DFT results

At the PET-OMat-S (machine-learned potential) level, Na6SiTe (P-6m2) shows a unit-cell volume of 234.1 Å³ and a number of formula units Z of 1.

At the HSE06+D3 level, LiScBr4 (P2/m) shows a unit-cell volume of 167.6 Å³ and a number of atoms in the cell of 6.